{"compound": "orthorhombic LaVO3 (lanthanum vanadium trioxide)", "space_group": "Imma", "method": "r2SCAN meta-GGA", "unit-cell volume [Å³]": 241.4, "number of formula units Z": 4}
{"compound": "trigonal Sn2HfS4Se2", "space_group": "P-3m1", "method": "rVV10", "unit cell volume (9 atoms) [Å³]": 220.6}
{"compound": "ErFe2Ge2", "space_group": "I4/mmm", "method": "r2SCAN meta-GGA", "cell volume (Z = 2) [Å³]": 164.0}
{"compound": "tetragonal V2GdLaO6", "space_group": "P4/mmm", "method": "GGA-PBE", "remark": "not the ground state", "cell volume [Å³]": 116.1, "number of formula units Z": 1}
{"compound": "orthorhombic InBiPb2S5", "space_group": "Cmc21", "method": "r2SCAN meta-GGA", "conventional cell volume (36 atoms) [Å³]": 915.0}
{"compound": "Mg2PdIn", "space_group": "F-43m", "method": "GGA-PBEsol", "unit cell volume [Å³]": 287.9, "number of formula units Z": 4, "volume per atom [Å³]": 17.99}
{"compound": "hexagonal InAuO2", "space_group": "P63/mmc", "method": "GGA-PBEsol", "cell volume [Å³]": 117.3, "number of formula units Z": 2}
{"compound": "rhombohedral SnSi3", "space_group": "R3m", "method": "PET-OMat-S (machine-learned potential)", "unit-cell volume (hexagonal axes) [Å³]": 287.1, "number of formula units Z": 3}
{"compound": "Y3S2", "space_group": "R-3m", "method": "HSE06 hybrid DFT", "cell volume V (hexagonal axes, Z = 3) [Å³]": 361.2}
{"compound": "orthorhombic Ni2RhCo3Al2", "space_group": "Fmmm", "method": "PET-OMat-S (machine-learned potential)", "volume of the unit cell (32 atoms) [Å³]": 380.9}
{"compound": "La2Pd3ZnSb4", "space_group": "P-4m2", "method": "SOGGA", "unit cell volume [Å³]": 221.8, "number of formula units Z": 1}
{"compound": "orthorhombic Ni2PtMn", "space_group": "Pmmm", "method": "GGA-PBE", "unit-cell volume (4 atoms) [Å³]": 51.46, "volume per atom [Å³]": 12.87}
{"compound": "orthorhombic SnZr3", "space_group": "Pmmn", "method": "PET-MAD-S 1.6 (machine-learned potential)", "unit cell volume (Z = 2) [Å³]": 178.9, "volume per atom [Å³]": 22.36}
{"compound": "rock-salt lanthanum monoxide", "method": "LAK", "cell volume [Å³]": 142.2, "number of formula units Z": 4, "volume per atom [Å³]": 17.77}
{"compound": "tetragonal SnNbBa2O6", "space_group": "P4/mmm", "method": "GGA-PBEsol", "cell volume V (Z = 1) [Å³]": 141.2}
{"compound": "cubic Ni3NaRb4F12", "space_group": "Im-3m", "method": "r²SCAN+U", "cell volume (40 atoms) [Å³]": 557.2}